Simulation summary

compound & symmetry & functional & result \\
\hline
Bi₂GaIn₆ & C2/m & r2SCAN & cell volume V 494.5 Å³; number of formula units Z 2 \\
CdCoO₂ & Pmmm & SevenNet-l3i5 (machine-learned potential) & unit cell volume 48.13 Å³; number of atoms in the cell 4; volume per atom 12.03 Å³ \\
B₄C₃ & R-3m & PET-OMat-S+D3(BJ) (machine-learned potential) & volume of the unit cell (hexagonal axes) 131.1 Å³; number of formula units Z 3 \\
AlCl₆LiRb₂ & Fm-3m & r2SCAN+rVV10 & volume of the unit cell (40 atoms) 935.6 Å³ \\